PBEsol+DMFT gives Y4FeRuNi2 (No. 139) an electronic specific-heat coefficient γ of 14.152 mJ/(mol K²).
PBEsol+DMFT gives Sr2NiSi3 (No. 25) an electronic specific-heat coefficient γ of 5.328 mJ/(mol K²).